DFT results

Task: estimate the HSE06 result for the scandium indium aluminum nitride Sc2InAl3N6 (P-3m1, No. 164) (+1.6% biaxial strain in the (0001) plane, other dimensions held).
Answer: calculated min. direct gap 3.326 eV, strain energy per atom 9.133 meV per atom and average of the two in-plane principal stresses (tension taken as positive) 9.177 GPa

Task: estimate the r2SCAN+rVV10 result for Ba2AuSb3 (Fmmm).
Answer: density of states at the Fermi level with spin-orbit coupling 0.31 per eV per atom

Task: estimate the r2SCAN with HSE06 band edges result for C-site P (PC) in silicon carbide (P63mc, No. 186) (site 2a at 0 0 0.3, in the growth that favours it most) (remark: further charges may be stable).
Answer: energy of formation for net charge +1 with the electron chemical potential at the VBM -0.07 eV and energy of formation for net charge 0 with the electron chemical potential at the VBM 2.73 eV

Q: What does r2SCAN give for the La-Ru-Sn compound La4RuSn3 (Pmm2, No. 25)?
A: The DOS(EF) is 0.57 per eV per atom.

Task: estimate the r2SCAN result for CaPt3Si2 (C2/m).
Answer: stiffness coefficient c11 271 GPa, stiffness coefficient c12 117 GPa, stiffness coefficient c13 129 GPa, stiffness coefficient c22 228 GPa, stiffness coefficient c23 112 GPa and stiffness coefficient c33 212 GPa

Task: estimate the r2SCAN result for Al-site Sb (SbAl) in non-crystalline Al0.2857Mg0.1429O0.5714 (mean over sites, Fermi level at the valence band's top, against rhombohedral Sb and fcc Al) (remark: the same calculation in HSE06 failed its lab check; a learned potential made the glass).
Answer: formation energy of the defect with charge +2 2.91 eV, formation energy of the defect with charge +1 4.66 eV, formation energy of the defect with charge 0 5.74 eV and formation energy of the defect with charge -1 9.75 eV

Task: estimate the r2SCAN result for the zirconium titanium zinc nitride Zr2Ti4Zn3N3 (C2/c, No. 15).
Answer: magnetic moment per atom 0.07 μ_B/atom

Task: estimate the HSE06 result for Y2O2ClI (P4mm, No. 99).
Answer: calculated band-gap energy 4.55 eV

Q: What does r2SCAN+U+rVV10 give for C12H18Dy2N2NiO20 (P-1, No. 2)?
A: The mh* (∥ c) is 3.7 m_e.

Q: What does r2SCAN+rVV10 give for the Cd-Sn-Bi compound CdSnBi2 (Fm-3m, No. 225)?
A: The density of states at the Fermi level with spin-orbit coupling is 0.58 per eV per atom.

Task: estimate the HSE06 result for the sodium titanium oxide Na6Ti2O7 (P2/c, No. 13).
Answer: calculated smallest direct band-gap energy Eg,dir 5.11 eV

Task: estimate the r2SCAN+rVV10 result for the yttrium tin telluride Y3SnTe2 (C2/c, No. 15).
Answer: closest Y–Sn contact distance 3.02 Å and closest Y–Te contact distance 3.09 Å